Calculated properties

| Crystal | Symmetry | Functional | Result |
|---|---|---|---|
| Al4AsS3 | I4/mmm | SCAN+rVV10 | cell volume 274.2 Å³; number of formula units Z 2; volume per atom 17.14 Å³ |
| CaHF (calcium hydride fluoride) | P4₂22 | DFT (PBEsol) | cell volume 157.6 Å³; number of formula units Z 4 |